crystal & space group & case & functional & remark & result \\
\hline
PdPtNi2Sn4 & P4mm & - & vdW-DF2 & - & mean density of states in a window of roughly ±0.4 eV centred on E_F 0.482 states/eV per atom; mixing energy relative to PdNiSn2 and PtNiSn2 in the P4mm structure 1.882 meV atom⁻¹ \\
Au1 Ca1 F4 & I4/mcm, No. 140 & neutral vacant gold site, 24-atom cell & HSE03 & doubtful: the average over energy may be far from the value at the Fermi level itself, and can even change the other way & mean density of states in a window of roughly ±0.4 eV centred on E_F 0.301 states/eV per atom \\
Cu3 Mn1 Ni4 & P4/mmm, No. 123 & - & DFT-LDA & - & mean density of states in a window of roughly ±0.4 eV centred on E_F 0.935 states/eV per atom; spin polarization P close to the Fermi level 23.35 %; largest on-site spin moment 2.534 μ_B \\
ZrAuAl2 & P4/mmm & Pt substituting for Au, 1 in 8 & HSE & - & mean density of states in a window of roughly ±0.4 eV centred on E_F 0.331 states/eV per atom \\
Bi2 Cu2 La1 O4 S2 & C2/m, No. 12 & boron-for-sulfur substitution, 1 in 8 & r²SCAN+D3(BJ) & - & mean density of states in a window of roughly ±0.4 eV centred on E_F 0.206 states/eV per atom \\
Ca6 Se8 Y1 & Fm-3m, No. 225 & - & r²SCAN+D3(BJ)-ATM & - & mean density of states in a window of roughly ±0.4 eV centred on E_F 0.392 states/eV per atom \\
In4Bi3 & R-3 & neutral C interstitial, 28-atom cell & DFT-LDA & - & mean density of states in a window of roughly ±0.4 eV centred on E_F 0.468 states/eV per atom \\
C2 Si1 Ta2 Zr1 & P63mc, No. 186 & on the lattice of ZrTa2AlC2 & SCAN & - & mean density of states in a window of roughly ±0.4 eV centred on E_F 0.362 states/eV per atom \\